r2SCAN meta-GGA gives Li4Cu7S7 in P3m1 a crystallographic density Dx of 4.24 g/cm^3, a cohesive energy of 3.66 eV per atom and a density of states at the Fermi energy of 0.402 per eV per atom.

r2SCAN meta-GGA predicts that NbNiP in Pnma has a crystallographic density Dx of 7.86 g/cm^3, an E_hull (compound itself excluded from the hull) of -33 meV/atom, a cohesive energy of 5.74 eV per atom and a density of states at the Fermi energy of 0.17 per eV per atom.

r2SCAN meta-GGA gives tetragonal TbNi₂As₂ in P4/nmm a crystallographic density Dx of 8.92 g/cm^3, an E_hull (compound itself excluded from the hull) of 36 meV/atom and a density of states at the Fermi energy of 0.34 per eV per atom.

DFT (PBE) gives tetragonal TiTa₂Os₅B₂ in P4/mbm a crystallographic density Dx of 17.14 g/cm^3, an E_hull (compound itself excluded from the hull) of -15 meV/atom, a cohesive energy of 8.10 eV per atom and a density of states at the Fermi energy of 0.30 per eV per atom.

r2SCAN+rVV10 gives orthorhombic thallium tin trichloride (TlSnCl₃) in Pnma a crystallographic density Dx of 4.79 g/cm^3, an E_hull (compound itself excluded from the hull) of 39 meV/atom and a cohesive energy of 3.15 eV per atom.

r2SCAN meta-GGA gives rhombohedral HgZr₅Se₄ in R3m a crystallographic density Dx of 7.80 g/cm^3, an E_hull (compound itself excluded from the hull) of 49 meV/atom, a cohesive energy of 5.15 eV per atom and a density of states at the Fermi energy of 0.31 per eV per atom.

r2SCAN meta-GGA predicts that BaZnGa in P6/mmm has a crystallographic density Dx of 5.25 g/cm^3, an E_hull (compound itself excluded from the hull) of 33 meV/atom, a cohesive energy of 2.50 eV per atom and a density of states at the Fermi energy of 0.61 per eV per atom.

r2SCAN meta-GGA predicts that Cr4FeBe7 in P-3m1 has a crystallographic density Dx of 4.60 g/cm^3, an E_hull (compound itself excluded from the hull) of 118 meV/atom, a cohesive energy of 3.89 eV per atom and a density of states at the Fermi energy of 0.34 per eV per atom.